Computed values

r²SCAN run on Rb3HTe2O8 (C2/m) finished: E_hull = 57 meV atom⁻¹, cohesive energy per atom = 3.63 eV atom⁻¹, density ρ = 4.03 g/cm^3, ΔHf (incl. SOC) = -1.345 eV atom⁻¹